Computed values

Crystal; Symmetry; Case; Method; Result
Fe6 Pd1 Pt1; Cmmm, No. 65; -; DFT-r2SCAN; "first-neighbor distance r(Fe–Fe) 2.57 Å; distance between the nearest iron and palladium atoms 2.57 Å; distance between the nearest iron and platinum atoms 2.57 Å"
silver tetrafluoroborate (AgBF₄); Pnma, No. 62; -; DFT-r2SCAN; bulk modulus B0 42 GPa
Al4 As3 In2 Sb3; P3m1, No. 156; -; N12; volume per atom 27.2 A^3/atom
Ba1 Pt1 Zn2; R-3m, No. 166; -; DFT-HSE06; "C13 22.73 GPa; C33 76.52 GPa; C44 8.97 GPa; polycrystalline Poisson's ratio ν (Hill average) 0.363; longitudinal sound velocity vl (polycrystalline) 3.150 km/s; polycrystalline transverse sound velocity 1.459 km/s"
SrGa2O4; P21/c; Li on Sr's site, site 4e at 0.22 0.61 0.23; DFT-HSE06; "ZPL of the conduction-band-to-defect transition (initial charge state 0) 3.48 eV; relaxation energy for electron capture in charge state 0 1.66 eV; average phonon energy for electron capture in charge state 0 55 meV; lower bound to the Huang-Rhys S factor for electron capture at a centre in charge state 0 30.4; classical barrier height Eb for radiationless electron capture at defect charge 0 0.50 eV; Eem (radiative e⁻ capture, initial charge 0) 1.82 eV"
Cd1 Mg2 O3; Cc, No. 9; -; DFT-r2SCAN; "zz component of the Cd electric-field-gradient tensor in its principal axis system 2.69 ×10²¹ V/m²; Cd quadrupolar asymmetry parameter ηQ 0.36"
Ge1 Hf2 O8 Zr1; I-42m, No. 121; -; r²SCAN+rVV10+SOC; calculated Eg^dir 4.886 eV
Bi1 O6 Ru2; P-31m, No. 162; -; PBEsol+DMFT at 600 K; proportion of states on the magnetic ions at the poorer edge of the DMFT band gap, defined as 0 if the gap is absent or set by a broad band 0.00 %